Calculated properties

formula, space group, system, method, frequency at 50% cumulative lattice thermal conductivity [cm-1], frequency at 90% cumulative lattice thermal conductivity [cm-1]
CuHg2GaS4, I-4, T = 300 K, r²SCAN, 21, 95
SrHI, P4/nmm, at 300 K, r2SCAN+rVV10, 50, 94